DFT results

Formula & Space group & Functional & ρ [g/cm3] & Decomposition energy ΔEd (compound minus competing phases) [meV atom⁻¹] & Cohesive energy (E_coh) [eV per atom] & DOS at the Fermi level [per eV per atom] \\
\hline
MnFe₃B₂ & Amm2 & r2SCAN & 7.18 & 32 & 5.18 & 0.33 \\